First-principles data

SnGa<sub>3</sub>Au<sub>4</sub> (Pmm2, no. 25) was studied in r²SCAN, where its perceptual lightness L* equals 91, its CIELAB a* (+ red, − green) equals 0.00, its b* value equals 0.00 and its CIELAB chroma C* equals 0.00.

Within r²SCAN, AuCuNi<sub>2</sub>N (P4/mmm, no. 123) is found to have a perceptual lightness L* of 75, a CIELAB a* (+ red, − green) of -5, a b* value of 15 and a CIELAB chroma C* of 16.

Within r²SCAN, NaRh2GeAs (I4mm) is found to have a perceptual lightness L* of 76, a CIELAB a* (+ red, − green) of -2, a b* value of 3 and a CIELAB chroma C* of 4.

niobium diselenide (R-3m, no. 166) was studied in r2SCAN+rVV10, where its perceptual lightness L* equals 60, its CIELAB a* (+ red, − green) equals 10, its b* value equals 10 and its CIELAB chroma C* equals 14.